DFT results

| formula | symmetry | theory | result |
|---|---|---|---|
| delta-GaSe | P63mc | r2SCAN + spin-orbit coupling | σ/τ (undoped, 900 K) 0.0011 ×10¹⁸ per Ω m s |
| thorium(IV) nitride | R-3m | r2SCAN + spin-orbit coupling | σ/τ (undoped, 900 K) 0.00059 ×10¹⁸ per Ω m s |
| AgMgInSe3 | Cm | HSE06 + spin-orbit coupling | σ/τ (undoped, 900 K) 0.0042 ×10¹⁸ per Ω m s |
| P2PtS6 | C2 | HSE06 + spin-orbit coupling | relaxation-time-normalized electrical conductivity of the undoped crystal along its most conductive axis at 900 K 0.00010 ×10¹⁸ per Ω m s; electrical conductivity divided by relaxation time (undoped, second-best conducting axis, 900 K) 9.5e-05 ×10¹⁸ per Ω m s; relaxation-time-normalized conductivity at 900 K (undoped, third-highest principal value) 6.5e-05 ×10¹⁸ per Ω m s |